Ca$_4$Al$_3$Si [Pmm2] | DFT (r2SCAN) | Ca 3d PDOS at E$_F$ (states/eV/Ca atom) 0.46 | Al 3p PDOS at E$_F$ (states/eV/Al atom) 0.86 | Si 3p PDOS at E$_F$ (states/eV/Si atom) 0.32
HfO$_2$ [Pbca], 600 K | DFT (r2SCAN) | phonon thermal conductivity in the a direction inside one 100 nm grain 4.9 W/(m K) | grain-interior phonon thermal conductivity parallel to b at 100 nm grain size 4.5 W/(m K) | lattice thermal conductivity along the c axis within a single 100 nm grain 3.6 W/(m K)
Ag$_2$Au$_2$Zn$_7$ [C2/m] | DFT (r2SCAN) | distance between the nearest gold and zinc atoms 2.70 Å | distance between the nearest silver and zinc atoms 2.72 Å
Pd$_{2}$PrSi$_{2}$ [No. 139] | DFT (r2SCAN) | ΔE$_f$ -0.96 eV per atom
TiMoGaC [P$\bar{6}$m2] | DFT (r2SCAN) | Re(ε) at 633 nm 2.8 | imaginary dielectric function ε$_2$(633 nm) 19
W$_2$Ag$_2$CuAl$_3$ [P4mm] | DFT (PBEsol) | calculated E$_g$ 0.00 eV
AlAsO$_4$ [I4$_1$/amd] | DFT (r2SCAN) | lowest Γ-point phonon frequency excluding acoustic modes (imaginary reported as negative) -185.4 cm⁻¹ | direction-averaged optical dielectric constant 3.472 | n$_{avg}$ (long-wavelength limit, mean over directions) 1.863 | birefringence n$_∥$ − n$_⊥$ relative to the optic axis 0.171; vs expt.: AlAsO4 (trigonal, P3121): refractive index = 1.596 (at 589.6 nm)
Na2S2O8 [P-1], at 300 K | DFT (r2SCAN) | κ$_{lat}$ (c axis) 1.3 W/(m K)
V$_5$Ni [P2/m], +1% isotropic strain within the (001) plane | MEAM (force field) (remark: without LO-TO splitting) | maximum zone-center phonon frequency (no LO-TO splitting) 310 cm⁻¹
NpN2 [Fm-3m] | DFT (r2SCAN) | net magnetization 0.33 T | DOS spin polarization at E$_F$ 100 %
CaPtCuAl$_5$ [Imm2] | DFT (r2SCAN) | elastic constant C$_{11}$ 159 GPa | elastic constant C$_{12}$ 61.1 GPa | elastic constant C$_{13}$ 40.8 GPa | elastic constant C$_{22}$ 180 GPa | elastic constant C$_{23}$ 65.5 GPa | elastic constant C$_{33}$ 166 GPa
Na$_2$PbF$_4$ [Fd$\bar{3}$m] | DFT (r2SCAN) | volume per atom 16.1 Å^3/atom
a-Ti$_{0.62}$Nb$_{0.24}$La$_{0.14}$O$_{2.05}$ | r2SCAN+rVV10 (remark: a learned potential made the glass) | electronic dielectric constant ε$_{el}$ 5.20 | ε(0) 30.1
CsAgAl$_2$Cl$_8$ [P$\bar{3}$] | r2SCAN+rVV10 | average Bader charge of Cs 0.89 e | average Bader charge of Ag 0.66 e | average Bader charge of Al 2.46 e | average Bader charge of Cl -0.81 e
Cs$_3$Hf$_2$P$_5$S$_{18}$ [Cc] | r2SCAN+rVV10 | ΔE$_f$ -0.94 eV per atom
Ca$_2$RuO$_4$ [P2$_1$/c] | DFT (r2SCAN) | F$_{vib}$(50 K) 59 meV/atom | F$_{vib}$(100 K) 57 meV/atom | F$_{vib}$(200 K) 48 meV/atom | F$_{vib}$(298 K) 31 meV/atom | F$_{vib}$(600 K) -60 meV/atom | F$_{vib}$(1000 K) -238 meV/atom
Pb6B10O21 [P-1], N on O's site, site 2i at 0.26 0.68 0.89 | r2SCAN with HSE06 band edges (remark: further charges may be stable) | number of singly occupied orbitals in the 0 charge state 1 | number of singly occupied orbitals in the -1 charge state 0.00
Tm$_2$Ni$_3$B$_6$ [Cmmm] | DFT (r2SCAN) | elastic constant C$_{44}$ 156 GPa | elastic constant C$_{55}$ 172 GPa | elastic constant C$_{66}$ 147 GPa
Li2B4O7 [I41cd] | B3LYP | G$_{iso}$ 43.7 GPa | effective isotropic Young modulus Y 98.7 GPa | isotropic Poisson's ratio 0.129 | c$_{11}$ 127 GPa | c$_{12}$ 13.5 GPa | c$_{13}$ 28.4 GPa; vs expt.: C11 = 130.9 GPa (tetragonal), C12 = 3.57 GPa (tetragonal (4mm), single crystal), C13 = 32 GPa (single crystal, 298 K, plate resonance)
BiNi$_2$FeO$_6$ [R3] | r2SCAN+U and HSE06 (remark: signs depend on the cell's orientation) | d$_{11}$ 0.5 pC/N | d$_{14}$ -0.2 pC/N | d$_{15}$ -5.9 pC/N | d$_{22}$ -1.6 pC/N | d$_{31}$ -0.2 pC/N | d$_{33}$ 1.6 pC/N
Ba$_5$PdAu$_2$N [Cmc2$_1$] | DFT (r2SCAN) | calculated E$_g$ 0.00 eV
Mg$_{14}$SnSb [P$\bar{6}$m2] | DFT (r2SCAN) | width of the photon-energy range with hyperbolic dispersion 0.00 eV | mean interband ε″ (800–2500 nm) 78
(2 1 1)-oriented L12 Fe$_3$Ge surface | DFT (r2SCAN) | surface energy γ 1.99 J m⁻²
YSc6Zr [P-6m2] | DFT (r2SCAN) | perceptual lightness L* 79 | colour parameter a* 2 | b* (CIELAB color) -3 | chroma (C*$_{ab}$) 4
Ba$_3$YRhO$_6$ [R$\bar{3}$c] | DFT (r2SCAN) | ΔE$_f$ -2.76 eV per atom
Sr$_3$Al$_2$ZrO$_9$ [P$\bar{3}$m1] | DFT (r2SCAN) | width of the photon-energy range with hyperbolic dispersion 0.00 eV | mean interband ε″ (800–2500 nm) 3.5
NiPtHfO$_6$ [P4$_2$nm] | hybrid DFT (HSE06) | calculated E$_g$^dir 0.70 eV
dehydrated dioptase (CuSiO$_3$) | DFT (r2SCAN) | largest phonon frequency in the Brillouin zone 1097 cm⁻¹ | highest longitudinal-optic mode frequency at the Brillouin zone centre 1097 cm⁻¹ | mean phonon frequency 475 cm⁻¹ | Debye temperature from the first moment of the phonon density of states 912 K | largest frequency gap in the phonon band structure 61 cm⁻¹ | zero-point energy correction 88.4 meV/atom
YbFeTeO6 [P-31c] | r2SCAN+U | electric field gradient V$_{zz}$ at Fe 2.60 ×10²¹ V/m² | iron electric field gradient (EFG) asymmetry parameter 0.00 | electric field gradient V$_{zz}$ at Te 1.91 ×10²¹ V/m² | tellurium electric field gradient (EFG) asymmetry parameter 0.00 | electric field gradient V$_{zz}$ at O 9.64 ×10²¹ V/m² | oxygen electric field gradient (EFG) asymmetry parameter 0.70
KNa$_2$SmI$_6$ [R3] | r2SCAN+rVV10 | electron band mass 8.10 m₀
largely disordered Ca3Mo on amorphous HfO2 with 4.5 O/nm² between them | r2SCAN with HSE06 band edges (remark: a learned potential made the glass; doubtful) | p-type Schottky barrier 4.64 eV
Cu$_2$RuO$_5$ [P4mm] | r2SCAN+rVV10 | net spin moment 0.00 μB/atom